r²SCAN+SOC gives monoclinic GdC2 (C2/c) (remark: another spin order may be lower) a net magnetic moment per formula unit of 6.95 μB.
DFT-r2SCAN gives cubic Dy4Os7Sn6 (Im-3m) (remark: 4f moments left out; the magnetic order is undecided) a net magnetic moment per formula unit of 1.67 μB.